crystal; symmetry; functional; result
La2PdAl; R3m; r2SCAN; "⟨V_Bader⟩(La) 26.3 Å³; ⟨V_Bader⟩(Pd) 29.6 Å³; ⟨V_Bader⟩(Al) 19.2 Å³"
Sc3RuIr2Ge3; Amm2; r2SCAN; "⟨V_Bader⟩(Sc) 10.4 Å³; ⟨V_Bader⟩(Ru) 19.4 Å³; ⟨V_Bader⟩(Ir) 22.0 Å³; ⟨V_Bader⟩(Ge) 17.5 Å³"
BiAgO2; C2/m; r2SCAN; "⟨V_Bader⟩(Ag) 25.9 Å³; ⟨V_Bader⟩(Bi) 20.1 Å³; ⟨V_Bader⟩(O) 14.0 Å³"
PuInCl5; P1; r2SCAN+U; "⟨V_Bader⟩(In) 24.4 Å³; ⟨V_Bader⟩(Pu) 20.7 Å³; ⟨V_Bader⟩(Cl) 31.0 Å³"
BiSn2Ag; P4/mmm; r2SCAN+rVV10; "⟨V_Bader⟩(Ag) 20.1 Å³; ⟨V_Bader⟩(Sn) 25.4 Å³; ⟨V_Bader⟩(Bi) 30.1 Å³"
Hg2SO4; P2/c; r2SCAN+rVV10; "⟨V_Bader⟩(Hg) 26.8 Å³; ⟨V_Bader⟩(S) 3.5 Å³; ⟨V_Bader⟩(O) 14.4 Å³"
NbS2; P63mc; r2SCAN+rVV10; "⟨V_Bader⟩(Nb) 12.6 Å³; ⟨V_Bader⟩(S) 23.2 Å³"
Al2BaP2; P21/m; r2SCAN; "⟨V_Bader⟩(Ba) 27.2 Å³; ⟨V_Bader⟩(Al) 11.1 Å³; ⟨V_Bader⟩(P) 34.7 Å³"
AlRuZrSc; P4mm; r2SCAN; "⟨V_Bader⟩(Sc) 11.0 Å³; ⟨V_Bader⟩(Zr) 15.0 Å³; ⟨V_Bader⟩(Ru) 23.8 Å³; ⟨V_Bader⟩(Al) 22.4 Å³"
AlIrFeV; F-43m; r2SCAN; "⟨V_Bader⟩(V) 9.2 Å³; ⟨V_Bader⟩(Fe) 13.2 Å³; ⟨V_Bader⟩(Ir) 24.4 Å³; ⟨V_Bader⟩(Al) 5.1 Å³"
Be2CaAs2; P-3m1; r2SCAN; "⟨V_Bader⟩(Ca) 13.3 Å³; ⟨V_Bader⟩(Be) 2.8 Å³; ⟨V_Bader⟩(As) 34.7 Å³"
IrBa2NSe; P4/mmm; r2SCAN+rVV10; "⟨V_Bader⟩(Ba) 25.3 Å³; ⟨V_Bader⟩(Ir) 26.4 Å³; ⟨V_Bader⟩(N) 12.4 Å³; ⟨V_Bader⟩(Se) 35.0 Å³"